With r2SCAN, we obtain for a (201̄)-oriented monoclinic SRO surface (No. 8) (Sr-terminated, with O beneath) a work function of 2.50 eV. Experimentally, SrRuO3 (Pnma) has a work function of 5.3 eV. Calculations on a-Te₀.₅₂Si₀.₄₈ with r2SCAN+rVV10 (remark: a learned potential made the glass) yield a harmonic heat capacity (500 K) of 0.300 J/(g K) and a harmonic heat capacity (600 K) of 0.303 J/(g K). With r2SCAN, we obtain for orthorhombic SrAgZn₂In (No. 44) a colour CIELAB (L*) of 88, a colour CIELAB (a*) of -4, a colour CIELAB (b*) of 12 and a colour CIELAB (C*) of 13. With r2SCAN, we obtain for monoclinic CuCdGaS₃ (No. 8) (at 600 K) a lattice thermal conductivity (a) of 2.5 W/(m K), a lattice thermal conductivity (b) of 3.1 W/(m K) and a lattice thermal conductivity (c) of 2.4 W/(m K). With r2SCAN, we obtain for orthorhombic La₃Pt₄Zn₄ (No. 71) a unscreened plasma energy of free electrons of 3.64 eV, a least unscreened plasma energy over polarisations of 2.74 eV, a lowest plasmon of 13.02 eV, a plasmonic quality −ε1/ε2 at 633 nm of 0.21, a sunlight absorbed by an opaque piece of 41 % and a daylight through a 10 nm film of 31 %. With r2SCAN, we obtain for trigonal Sr₃ZnTc₂O₉ (No. 164) a mean Bader basin volume (Sr) of 16.0 Å³, a mean Bader basin volume (Zn) of 7.9 Å³, a mean Bader basin volume (Tc) of 9.3 Å³ and a mean Bader basin volume (O) of 12.3 Å³. With HSE06@PBE, we obtain for a sheet of CdBr2 a theoretical band gap of 4.42 eV. Calculations on monoclinic Ta₂MoTe₆ (No. 8) with r2SCAN+rVV10 yield a plasma frequency of 1.47 eV, a rms Fermi velocity of 1.97 ×10⁵ m/s, a resistivity times mean free path of 47.7 ×10⁻¹⁶ Ω m², a lowest plasma frequency of 0.72 eV, a highest plasma frequency of 2.08 eV and a resistivity times mean free path along best axis of 23.6 ×10⁻¹⁶ Ω m². With HSE06, we obtain for triclinic molybdenum nitride trichloride (No. 2) a theoretical least direct gap of 2.71 eV and a theoretical band gap with spin-orbit coupling of 2.69 eV. With r2SCAN+U, we obtain for Ba2CoO4 (Cmcm) an electrons per atom (filled shells, Ba 5p) of 5.9, a band centre from the valence band top (filled shells, Ba 5p) of -11.06 eV, an electrons per atom (filled shells, Co 3d) of 6.7, a band centre from the valence band top (filled shells, Co 3d) of -4.89 eV, an electrons per atom (filled shells, O 2p) of 5.2 and a band centre from the valence band top (filled shells, O 2p) of -1.86 eV. With r2SCAN, we obtain for tetragonal V₃W₁₃SnSb (No. 107) a mean surface energy of the equilibrium shape of 0.66 J/m², a share of the equilibrium shape on its main form of face of 84 %, a flatness of the equilibrium shape of 9.66, an elongation of the equilibrium shape of 1 and a sphericity of the equilibrium shape of 0.45. Calculations on tetragonal Na₂BaTa₂O₇ (No. 139) with r2SCAN yield a mean Bader charge (Na) of 0.90 e, a mean Bader charge (Ba) of 1.58 e, a mean Bader charge (Ta) of 2.98 e and a mean Bader charge (O) of -1.33 e.